- In<sub>8</sub>W<sub>7</sub>Se<sub>14</sub>S<sub>8</sub> in R3, No. 146: r2SCAN volume of the unit cell (hexagonal axes, 111 atoms) 2917 Å³, volume per atom 26.28 Å³
- CrB-type YSi: HISS cell volume V 171.5 Å³, number of atoms in the cell 8
- CaPd<sub>2</sub>Ge<sub>2</sub> in I4/mmm, No. 139: r2SCAN conventional cell volume 187.6 Å³, number of atoms in the cell 10
- Li<sub>6</sub>Pt<sub>2</sub>Sn in R-3m, No. 166: r2SCAN unit cell volume (hexagonal axes) 395.8 Å³, number of formula units Z 3
- Ag<sub>2</sub>Al<sub>2</sub>SO<sub>3</sub> in C2, No. 5: r2SCAN volume of the unit cell (16 atoms) 232.7 Å³
- Na<sub>2</sub>Sr<sub>3</sub>Br<sub>8</sub> in C2/m, No. 12: r²SCAN+rVV10 unit cell volume (Z = 2) 909.5 Å³, volume per atom 34.98 Å³
- GeSb<sub>2</sub>Te<sub>4</sub> in R3m, No. 160: LDA unit cell volume (hexagonal axes, Z = 3) 617.5 Å³
- Ba<sub>2</sub>BiTaS<sub>6</sub> in Fm-3m, No. 225: PBE unit cell volume (Z = 4) 1081 Å³
- η-AuSn4 in Ccce: MACE-MPA-0 (machine-learned potential) unit-cell volume 524.1 Å³, number of formula units Z 4
- Cs2WOBr3Cl2 in Fmm2: PET-MAD-S 1.6 (machine-learned potential) unit-cell volume 1169 Å³, number of atoms in the cell 36
- Ba<sub>2</sub>SeTe in R-3m, No. 166: r2SCAN unit cell volume (hexagonal axes) 482.8 Å³, number of formula units Z 3, volume per atom 40.23 Å³
- Zr2PbO3 in P-6m2: PET-OMat-S (machine-learned potential) unit cell volume 92.85 Å³, number of atoms in the cell 6
- PbZnSe<sub>2</sub> in P6<sub>3</sub>mc, No. 186: PBEsol unit cell volume (8 atoms) 232.0 Å³
- LaPt<sub>4</sub>Au in F-43m, No. 216: r2SCAN volume of the unit cell 445.0 Å³, number of formula units Z 4
- ZrTiO<sub>4</sub> in Pc, No. 7: MACE-MPA-0 (machine-learned potential) volume of the conventional unit cell 136.5 Å³, number of atoms in the cell 12
- MnRhB<sub>2</sub>P<sub>2</sub> in Pm, No. 6: PET-OMat-S (machine-learned potential) volume of the unit cell (Z = 1) 66.87 Å³
- HfSb2 in P4/nmm: r2SCAN unit cell volume 145.3 Å³, number of formula units Z 2, volume per atom 24.21 Å³
- In<sub>2</sub>NAs in P3m1, No. 156: LDA unit cell volume 83.46 Å³, number of formula units Z 1
- Ba<sub>2</sub>SrRuO<sub>5</sub> in Immm, No. 71: SevenNet-0 (machine-learned potential) conventional cell volume 298.4 Å³, number of formula units Z 2
- YHSe<sub>2</sub> in Pmn2<sub>1</sub>, No. 31: LDA cell volume V 177.6 Å³, number of atoms in the cell 8
- W<sub>3</sub>Ta<sub>2</sub>Mo<sub>7</sub> in Immm, No. 71: EAM (force field) volume of the conventional unit cell 386.4 Å³, number of atoms in the cell 24
- β-Ti3Au in Pm-3n: PBEsol cell volume V 128.0 Å³, number of atoms in the cell 8
- Mn<sub>3</sub>Sb<sub>2</sub>Te<sub>2</sub> in C2/m, No. 12: PBE unit-cell volume (Z = 2) 317.4 Å³
- PtCuGaCd in F-43m: HSE06 volume of the unit cell (16 atoms) 248.7 Å³
- SnS<sub>2</sub> in P6<sub>3</sub>/mmc, No. 194: PBE+D3(BJ) (remark: doubtful) unit cell volume (6 atoms) 131.5 Å³
- Mo<sub>2</sub>AsB in P-6m2, No. 187: PBEsol conventional cell volume 52.98 Å³, number of atoms in the cell 4, volume per atom 13.25 Å³
- C9H17Cl4N3O5Pt in P-1: r²SCAN+rVV10 volume of the conventional unit cell 820.6 Å³, number of atoms in the cell 78
- Rb<sub>3</sub>AuC<sub>4</sub>N<sub>4</sub> in R3c, No. 161: r2SCAN volume of the unit cell (hexagonal axes) 1601 Å³, number of formula units Z 6, volume per atom 22.24 Å³
- Ba<sub>3</sub>V<sub>6</sub>O<sub>17</sub>(O<sub>2</sub>) in P1, No. 1: r2SCAN conventional cell volume 857.9 Å³, number of formula units Z 2, volume per atom 15.32 Å³
- TiGe<sub>2</sub> in P6<sub>2</sub>22, No. 180: CHGNet 0.3.0 (machine-learned potential) cell volume (9 atoms) 145.6 Å³
- ZnIn<sub>2</sub>Se<sub>2</sub>S<sub>2</sub> in Cmm2, No. 35: HSE06 cell volume V 362.7 Å³, number of formula units Z 2
- KTaN2 in P4/nmm: r2SCAN unit cell volume (Z = 2) 135.6 Å³